Simulation summary

We ran r2SCAN+rVV10 on orthorhombic ScSr₃As₃ [Pnma] and found that its conduction-band effective mass is 1.30 m_0.